Calculated properties

At the r2SCAN+rVV10 level, monoclinic Fr2Se4Si (C2/m, No. 12) shows a V_zz(Si) of -3.32 ×10²¹ V/m² and an EFG asymmetry parameter η at the Si site of 0.27.
At the r²SCAN level, trigonal NiPt2 (P-3m1, No. 164) shows a V_zz(Ni) of -1.60 ×10²¹ V/m², an EFG asymmetry parameter η at the Ni site of 0.00, a size of the Ni NMR quadrupolar coupling C_Q of 6.25 MHz and a max. NQR freq. (Ni) of 3.13 MHz.
At the r2SCAN+U level, monoclinic FeNa2O4Pd (P2/m, No. 10) shows a V_zz(Fe) of -6.00 ×10²¹ V/m² and an EFG asymmetry parameter η at the Fe site of 0.54.
According to r²SCAN, orthorhombic CsF5SbTl (Cmcm, No. 63) has a V_zz(Sb) of -32.0 ×10²¹ V/m², an EFG asymmetry parameter η at the Sb site of 0.12, a size of the Sb NMR quadrupolar coupling C_Q of 421 MHz and a max. NQR freq. (Sb) of 126 MHz.
According to r²SCAN, trigonal Al6Mg2Rh (P-3m1, No. 164) has a V_zz(Al) of 1.56 ×10²¹ V/m², an EFG asymmetry parameter η at the Al site of 0.69, a size of the Al NMR quadrupolar coupling C_Q of 5.53 MHz and a max. NQR freq. (Al) of 1.54 MHz.
According to r²SCAN, monoclinic InNi4Y4 (C2/m, No. 12) has a V_zz(In) of 6.41 ×10²¹ V/m², an EFG asymmetry parameter η at the In site of 0.26, a size of the In NMR quadrupolar coupling C_Q of 120 MHz and a max. NQR freq. (In) of 19.8 MHz.
At the r²SCAN level, orthorhombic CaGa2Zn3 (Immm, No. 71) shows a V_zz(Ca) of 1.21 ×10²¹ V/m², an EFG asymmetry parameter η at the Ca site of 0.74, a size of the Ca NMR quadrupolar coupling C_Q of 1.20 MHz and a max. NQR freq. (Ca) of 0.242 MHz.
At the r²SCAN level, rhombohedral Ag2CoLa6Ni (R-3, No. 148) shows a V_zz(Ag) of -6.50 ×10²¹ V/m² and an EFG asymmetry parameter η at the Ag site of 0.00.
At the r²SCAN level, hexagonal Ga6Rh4Sr (P-6m2, No. 187) shows a V_zz(Sr) of -4.35 ×10²¹ V/m², an EFG asymmetry parameter η at the Sr site of 0.00, a size of the Sr NMR quadrupolar coupling C_Q of 32.1 MHz and a max. NQR freq. (Sr) of 5.35 MHz.
At the r2SCAN+U level, trigonal BaF6MoRb (P-31c, No. 163) shows a V_zz(F) of 6.86 ×10²¹ V/m² and an EFG asymmetry parameter η at the F site of 0.17.
According to r2SCAN+U, tetragonal MnMoNbO6 (P4_2nm, No. 102) has a V_zz(Mn) of -4.54 ×10²¹ V/m², an EFG asymmetry parameter η at the Mn site of 0.51, a size of the Mn NMR quadrupolar coupling C_Q of 36.3 MHz, a max. NQR freq. (Mn) of 10.4 MHz, a V_zz(Nb) of -10.9 ×10²¹ V/m² and an EFG asymmetry parameter η at the Nb site of 0.79.
At the r²SCAN level, orthorhombic Ba3H5I (Cmcm, No. 63) shows a V_zz(I) of -4.91 ×10²¹ V/m², an EFG asymmetry parameter η at the I site of 0.78, a size of the I NMR quadrupolar coupling C_Q of 81.7 MHz and a max. NQR freq. (I) of 22.4 MHz.
According to r2SCAN+U, tetragonal Br5ClCs2Np (I4mm, No. 107) has a V_zz(Cs) of 0.79 ×10²¹ V/m², an EFG asymmetry parameter η at the Cs site of 0.05, a size of the Cs NMR quadrupolar coupling C_Q of 0.066 MHz, a max. NQR freq. (Cs) of 0.014 MHz, a V_zz(Cl) of 3.23 ×10²¹ V/m² and an EFG asymmetry parameter η at the Cl site of 0.00.
According to r²SCAN, rhombohedral Ag4InMg3 (R-3m, No. 166) has a V_zz(In) of 1.91 ×10²¹ V/m², an EFG asymmetry parameter η at the In site of 0.00, a size of the In NMR quadrupolar coupling C_Q of 35.6 MHz and a max. NQR freq. (In) of 5.94 MHz.
At the r²SCAN level, trigonal As2Be2Mg (P-3m1, No. 164) shows a V_zz(Mg) of -0.104 ×10²¹ V/m², an EFG asymmetry parameter η at the Mg site of 0.00, a size of the Mg NMR quadrupolar coupling C_Q of 0.500 MHz, a max. NQR freq. (Mg) of 0.150 MHz, a V_zz(Be) of 0.064 ×10²¹ V/m² and an EFG asymmetry parameter η at the Be site of 0.00.
According to r²SCAN, YHf2NiCu2Al3 (Amm2) has a V_zz(Y) of -4.80 ×10²¹ V/m², an EFG asymmetry parameter η at the Y site of 0.86, a V_zz(Hf) of -14.3 ×10²¹ V/m², an EFG asymmetry parameter η at the Hf site of 0.27, a size of the Hf NMR quadrupolar coupling C_Q of 1162 MHz and a max. NQR freq. (Hf) of 247 MHz.